Computed values

With r²SCAN, we obtain for the Hf 4f core level of HfGeO4 [I41/a] (reference: hafnium, in space group 194) a binding energy relative to the valence band maximum of 14.62 eV, a core-level shift of 0.42 eV, a core-level binding energy shift due to initial-state effects of -1.54 eV and a core-hole screening contribution to the binding energy shift of 1.96 eV. With r²SCAN, we obtain for MgCo2S4 [Fd-3m] a Mg root mean square displacement (1D RMSD) at 0 K of 0.054 Å, a Co root mean square displacement (1D RMSD) at 0 K of 0.037 Å and a S root mean square displacement (1D RMSD) at 0 K of 0.046 Å.